DFT results

* Ga2 Se1 Te1, 2D slab, parallel-stacked bilayer with Se in the hollow position: PET-MAD-S 1.6+D3(BJ) (machine-learned potential) interlayer binding energy of the bilayer 0.284 J/m2
* monoclinic Ba2 Ga3 Zn1 in Cm: DFT (r2SCAN) real permittivity ε′ at 633 nm 5.6, ε″(633 nm) 25
* tetragonal As2 Si1 Sr1 in I-42d: DFT (PBEsol) elastic modulus C13 31.21 GPa, elastic modulus C33 46.62 GPa, elastic modulus C44 17.87 GPa, Hill-averaged Poisson ratio 0.319, longitudinal sound velocity vl (polycrystalline) 4.132 km/s, transverse elastic wave velocity in the polycrystal 2.129 km/s
* WRu4 in I4/m, on the lattice of WAl4: MACE-MPA-0 (machine-learned potential) incompressibility 289 GPa
* tetragonal Al2 Pd1 Ta1 in P4/mmm: DFT (r2SCAN) number of 5d electrons per tantalum atom in filled states 4.2, occupied Ta 5d band center relative to the Fermi level -2.42 eV, number of 4d electrons per palladium atom in filled states 9.4, occupied Pd 4d band center relative to the Fermi level -4.18 eV, number of 3p electrons per aluminum atom in filled states 2.2, occupied Al 3p band center relative to the Fermi level -4.06 eV
* tetragonal As1 Pd1 Pt5 in P4/mmm: DFT (r2SCAN) CIE 1976 lightness 83, CIELAB a* (+ red, − green) -1, b* coordinate in CIELAB colour space 4, chroma (C*ab) 4
* tetragonal Ag2 Ga1 S4 Sr1 in I-42m: DFT (r2SCAN) EFG tensor eigenvalue Vzz for Ga 0.71 ×10²¹ V/m², electric field gradient asymmetry η at the gallium nucleus 0.00, magnitude of CQ(Ga) 2.92 MHz, position of the highest-frequency peak in the gallium NQR spectrum 1.46 MHz, EFG tensor eigenvalue Vzz for S -10.5 ×10²¹ V/m², electric field gradient asymmetry η at the sulfur nucleus 0.18
* cubic MnGa2O4 (manganese gallium oxide) in Fd-3m: DFT (r2SCAN) maximum local moment m_max 3.99 Bohr magnetons, magnetic polarization J 0.00 T, energy of the lowest non-ferromagnetic order relative to the ferromagnetic state -34 meV per magnetic atom; vs experimental value: ordered moment = 3.6 μB (cubic, for Mn, 4.2 K)
* monoclinic K3 Te6 U2 Y1 in C2/m: r²SCAN+rVV10 Y–Te nearest-neighbor distance 3.11 Å, U–Te nearest-neighbor distance 3.18 Å, K–Te nearest-neighbor distance 3.48 Å
* amorphous Co–Nb–Ta–Fe (63 at.% Co, 20 at.% Nb, 10 at.% Ta and 7 at.% Fe): DFT (r2SCAN) (remark: a learned potential made the glass; some cells are partly ordered; this method failed its lab check) vibrational contribution to the thermal conductivity at room temperature 0.70 W m-1 K-1
* CaZnGa3 in I-4m2: OFR2 cell volume per atom 19 Å3/atom
* monoclinic Al2 La2 Si3 in C2/m: DFT (r2SCAN) theoretical bandgap energy 0.0 eV